- Ba2SrCoO4(O2) in P-1, temperature: 300: Boltzmann equation in the hybrid HSE06 mean width of the phonons, as a share of their frequency, at 300 K by the Boltzmann equation in HSE06 8.85 %